DFT results

| compound | space group | theory | result |
|---|---|---|---|
| monoclinic Tl2LaPuS4 | P2/m | r²SCAN+rVV10 | V_zz at the La nucleus 6.23 ×10²¹ V/m²; La quadrupolar asymmetry parameter η_Q 0.21; absolute value of eQV_zz/h at the lanthanum nucleus 31.0 MHz; highest-frequency La NQR line 6.62 MHz |
| monoclinic Na3AlH6 | P2_1/c | r2SCAN meta-GGA | V_zz at the Al nucleus -0.28 ×10²¹ V/m²; Al quadrupolar asymmetry parameter η_Q 0.97; absolute value of eQV_zz/h at the aluminum nucleus 0.977 MHz; highest-frequency Al NQR line 0.260 MHz |